DFT results

chalcopyrite MgGeP2, under +0.75% shear between [100] and [001] by hybrid DFT (HSE06) → calculated minimum direct energy gap 2.103 eV, strain energy per atom 0.196 meV atom⁻¹, shearing stress (τ) 0.379 GPa [lab value: unstrained MgGeP2 (sphalerite, F-43m): band gap = 2.0 eV]
TiCsF4(100) surface (P4/nmm), terminated by CsF over F, from the bulk band edges by r²SCAN+U → surface IP 2.9 eV
Co3Ti5 (P4/mmm), under an applied pressure of 6 GPa by DFT (PBEsol) → cell volume per atom 13 Å3/atom
ordered CdSe0.75S0.25 (Pmn21), H_i by hybrid DFT (HSE06) → (0/+1) level relative to the valence band maximum 1.70 eV, (0/+1) level's depth below the conduction band minimum 0.02 eV
Na4CeAc3S8 (R-3m) by hybrid DFT (HSE06) → calculated electronic band gap 3.2 eV
Rb4BaSi3O9 (Ama2) by hybrid DFT (HSE06) → calculated electronic band gap 5.9 eV
SnMgCu2Te4 (I-42m), Sb_Sn, at the chemical potential limit most favorable to the defect by r²SCAN+rVV10 with HSE06 band edges → formation energy (E_F = E_g/2) 0.75 eV
Cr5V6Si (Immm) by DFT (r2SCAN) → magnetization M 0.1 μ_B/atom
Zn2As2O7 (C2/c), Li_Zn, site (0.18, 0.31, 0.71), multiplicity 8, Wyckoff letter f by DD-RSH-CAM (remark: further charges may be stable) → (−1/0) level relative to the valence band maximum 2.46 eV, (−1/0) level's depth below the conduction band minimum 3.95 eV
Ag5Ca (P6/mmm) by r²SCAN+SOC (remark: doubtful: it includes the strain energy of another functional's geometry) → formation energy -0.2 eV/atom
PtTl2Br2Cl4 (I4/mmm) by r²SCAN+rVV10 → distance to the convex hull 3 meV atom⁻¹, cohesive energy 3.04 eV/atom, crystallographic density D_x 6.26 g/cc, ΔE_f with SOC -0.883 eV/atom
Na5Er4Si4O16F (I-4) by DFT (r2SCAN) → density of states effective mass for electrons 0.50 m₀, effective density of states for electrons at room temperature 8.8e+18 cm⁻³, energy distance from the lowest conduction band to the next 1.11 eV, valence-band hole effective mass 9.0 m₀, hole DOS effective mass 12 m₀, N_V (300 K) 1e+21 cm⁻³
CoCr2B2 (Immm) by DFT (r2SCAN) → CIELAB lightness L* 82, CIE 1976 a* coordinate -1, CIELAB b* 7, CIE 1976 a,b chroma 7
C12H13BrO3 (P21) by r²SCAN+rVV10 → ∂E_g/∂p -67.9 meV/GPa, calculated dE_g/d ln V 0.92 eV, calculated change in the smallest direct energy gap per unit volumetric strain 0.93 eV, bulk modulus (K) 13.6 GPa
Cs12C2Te5 (P-62m) by hybrid DFT (HSE06) → calculated smallest direct gap 2.45 eV
RuSnTe(010) surface (P21/c), terminated by Sn over Te by DFT (r2SCAN) → surface relaxation Δz of the outer Sn atoms (relative to the slab center, outward positive) 0.11 Å
Tl2CuZnF6 (I4/mmm) by hybrid DFT (HSE06) → calculated electronic band gap 3.6 eV
Ga2Sr3O6(110) surface (I4/mmm) by DFT (r2SCAN) → surface energy per unit area 1.1 J/m^2
NaHg6In (Cmmm) by DFT (r2SCAN) → hyperbolic bandwidth 0.00 eV, mean imaginary part of the interband dielectric function from 800 to 2500 nm 37
SbAs (R3m) by r²SCAN+rVV10 → Sb 5s partial density of states at the Fermi level per eV per Sb atom 0.017, Sb 5p partial density of states at the Fermi level per eV per Sb atom 0.071, As 4s partial density of states at the Fermi level per eV per As atom 0.018, As 4p partial density of states at the Fermi level per eV per As atom 0.067
Cd2Cu2Sr3P4 (P-3m1) by DFT (r2SCAN) → electron effective mass m* 0.62 m₀
Mo2LaRbO8 (P4/nnc), 300 K by DFT (r2SCAN) → third-order force as a percentage of the second-order force for classical thermal displacements 14, percentage of the inverse lifetime of heat-carrying phonons due to four-phonon collisions 10, wave-like tunneling share of κ_L in percent 18
La9Sc7O24 (P-1) by DFT (r2SCAN) → magnetization M 0.0 μ_B/atom
Pt8Ca2P (Amm2) by DFT (r2SCAN) → spectral reflectance R(λ) at 450 nm 56 %, spectral reflectance R(λ) at 550 nm 61 %, spectral reflectance R(λ) at 633 nm 63 %, spectral reflectance R(λ) at 650 nm 63 %
Cu4Ru5Nb3 (Pmmm) by DFT (PBEsol) → lowest ω_opt(Γ) (< 0 if imaginary) 95.81 cm^-1
As2Te3 (C2/m) by PET-MAD-S 1.6+D3(BJ) (machine-learned potential) → cell volume per atom 28 Å3/atom
UPdNaSe3 (Cmcm) by DFT (r2SCAN) → distance to the convex hull 36 meV atom⁻¹, cohesive energy 4.25 eV/atom, crystallographic density D_x 6.93 g/cc, ΔE_f with SOC -1.223 eV/atom
Rh3NiY2 (P63/mmc) by r²SCAN + SOC → spin contribution to the magnetization 0.10 T
InPtBa2 (Cm) by r²SCAN+rVV10 → calculated SOC-corrected band gap 0.00 eV
PdRuHf2 (P4/mmm) by DFT (r2SCAN) → total DOS at the Fermi energy calculated with SOC 0.68 per eV per atom
Tl4MnCl6 (P4/mnc) by r²SCAN+U+rVV10 → average spin moment per Mn atom including induced moments 5 μB
TlY2CsSe4 (P-6m2), +1% [0001] uniaxial strain, lateral dimensions fixed by MS-B86bl → calculated minimum direct energy gap 2.757 eV